DFT results

α-S3Sm2, at 600 K; r²SCAN; lattice thermal conductivity (a): 1.2 W/(m K); lattice thermal conductivity (b): 1.9 W/(m K); lattice thermal conductivity (c): 1.0 W/(m K)
BaGa4O7 (P63/m, no. 176), at 300 K; r²SCAN; lattice thermal conductivity: 5.8 W/(m K); isotopically pure lattice thermal conductivity: 5.8 W/(m K); lattice thermal conductivity in 100 nm grains: 3.6 W/(m K); lattice thermal diffusivity: 2.3 mm²/s; isochoric heat capacity: 2.48 MJ/(m³ K); heat capacity weighted anharmonic linewidth percent of frequency: 2.0
C2Na2Pt (P-3m1, no. 164), at 300 K; r²SCAN; lattice thermal conductivity (a): 2.2 W/(m K); lattice thermal conductivity (b): 2.2 W/(m K); lattice thermal conductivity (c): 22 W/(m K)
Al2BiS4 (P4/nnc, no. 126), at 600 K; r²SCAN; lattice thermal conductivity: 2.7 W/(m K); isotopically pure lattice thermal conductivity: 2.7 W/(m K); lattice thermal conductivity in 100 nm grains: 1.9 W/(m K); lattice thermal diffusivity: 1.7 mm²/s; isochoric heat capacity: 1.61 MJ/(m³ K); heat capacity weighted anharmonic linewidth percent of frequency: 3.4
zircon-type O4PSc (I41/amd, no. 141), at 600 K; r²SCAN; lattice thermal conductivity: 8.3 W/(m K); isotopically pure lattice thermal conductivity: 8.3 W/(m K); lattice thermal conductivity in 100 nm grains: 6.9 W/(m K); lattice thermal diffusivity: 2.4 mm²/s; isochoric heat capacity: 3.40 MJ/(m³ K); heat capacity weighted anharmonic linewidth percent of frequency: 2.4
Ca4SSe3 (P2/c, no. 13), at 300 K; r2SCAN+rVV10; lattice thermal conductivity: 9.1 W/(m K); isotopically pure lattice thermal conductivity: 9.5 W/(m K); lattice thermal conductivity in 100 nm grains: 5.2 W/(m K); lattice thermal diffusivity: 5.8 mm²/s; isochoric heat capacity: 1.56 MJ/(m³ K); heat capacity weighted anharmonic linewidth percent of frequency: 0.83
CaMg4S5 (C2/m, no. 12), at 600 K; r²SCAN; lattice thermal conductivity: 3.0 W/(m K); isotopically pure lattice thermal conductivity: 3.0 W/(m K); lattice thermal conductivity in 100 nm grains: 2.6 W/(m K); lattice thermal diffusivity: 1.4 mm²/s; isochoric heat capacity: 2.16 MJ/(m³ K); heat capacity weighted anharmonic linewidth percent of frequency: 4.8
BN3Sr3 (P4/mmm, no. 123), at 600 K; r²SCAN; lattice thermal conductivity: 2.2 W/(m K); isotopically pure lattice thermal conductivity: 2.2 W/(m K); lattice thermal conductivity in 100 nm grains: 2.0 W/(m K); lattice thermal diffusivity: 1.0 mm²/s; isochoric heat capacity: 2.16 MJ/(m³ K); heat capacity weighted anharmonic linewidth percent of frequency: 6.7
ZnAlPSe (R3m), at 300 K; r²SCAN; lattice thermal conductivity (a): 27 W/(m K); lattice thermal conductivity (b): 27 W/(m K); lattice thermal conductivity (c): 20 W/(m K)
Y2NBr2Cl (C2/m), at 600 K; r2SCAN+rVV10; lattice thermal conductivity: 1.9 W/(m K); isotopically pure lattice thermal conductivity: 1.9 W/(m K); lattice thermal conductivity in 100 nm grains: 1.6 W/(m K); lattice thermal diffusivity: 1.1 mm²/s; isochoric heat capacity: 1.70 MJ/(m³ K); heat capacity weighted anharmonic linewidth percent of frequency: 3.3
Mn2S4V (P-1, no. 2), at 600 K; r²SCAN (remark: metallic, and in good metals electrons carry most of the heat; the lattice part leaves out scattering by electrons, so may be too high); lattice thermal conductivity: 3.3 W/(m K); isotopically pure lattice thermal conductivity: 3.3 W/(m K); lattice thermal conductivity in 100 nm grains: 2.5 W/(m K); lattice thermal diffusivity: 1.4 mm²/s; isochoric heat capacity: 2.31 MJ/(m³ K); heat capacity weighted anharmonic linewidth percent of frequency: 3.7
pyrochlore In2Mn2O7, at 300 K; r2SCAN+U; lattice thermal conductivity: 3.4 W/(m K); isotopically pure lattice thermal conductivity: 3.4 W/(m K); lattice thermal conductivity in 100 nm grains: 2.7 W/(m K); lattice thermal diffusivity: 1.2 mm²/s; isochoric heat capacity: 2.95 MJ/(m³ K); heat capacity weighted anharmonic linewidth percent of frequency: 4.3